Q: What does DFT (PBEsol) give for HgBeS2 in R3m (remark: doubtful)?
A: The average high-frequency dielectric constant is 7.810 and the long-wavelength refractive index n∞ averaged over polarisation directions is 2.795.

Task: estimate the DFT (r2SCAN) result for Li3CrH5 in Cm.
Answer: density 1.60 g/cc, E_coh per atom 2.49 eV/atom and total density of states (TDOS) at EF 0.18 per eV per atom

Task: estimate the DFT (PBEsol) result for SrCdSi in P-6m2 (remark: without LO-TO splitting).
Answer: top zone-centre optical mode 279 cm^-1

Task: estimate the DFT (r2SCAN) result for SrCd4O5 in I4/m.
Answer: ΔEf -1.6 eV/atom

Q: What does r²SCAN, from the optical spectrum give for Li2Mg2Hg5Cd in P4/mmm?
A: The free-carrier plasma frequency ωp is 7.54 eV.

Q: What does DFT (r2SCAN) give for ThSnTe in P4/nmm?
A: The density is 8.84 g/cc, the decomposition energy ΔEd (compound minus competing phases) is -124 meV/atom, the E_coh per atom is 4.96 eV/atom and the total density of states (TDOS) at EF is 0.21 per eV per atom.

Q: What does DFT (PBE) give for PtNiGe2 in P21/m (+1% biaxial strain in the (001) plane)?
A: The longest Ge–neighbour distance in the first coordination sphere is 2.897 angstrom and the ε⊥ (normal to the (001) plane) is -1.113 %.

Task: estimate the DFT (r2SCAN) result for ordered CsI1.5Br0.5 in C2/m.
Answer: high-frequency relative permittivity 3.91